Calculated properties

DFT-HSE06 run on Nb2 O7 Sn2 in Cmc21, No. 36 finished: calculated band gap = 2.4 eV [measured: Nb2 O7 Sn2 (pyrochlore, Fd-3m): band gap = 2.4 eV]
DFT-r2SCAN run on Ag2 F5 Sc1 in Pnma, No. 62 finished: m*h,b = 3.4 m_e, hole mass along the a-axis = 31 m_e